Calculated properties

Q: What does r²SCAN give for YZn₁₂ (space group No. 139)?
A: The ħω_p,a is 5.1 eV and the ωp (E ∥ c) is 7.2 eV.

Q: What does r²SCAN give for Sc₂Ir₅Sb (space group No. 55)?
A: The average interband ε₂ between 800 and 2500 nm is 36.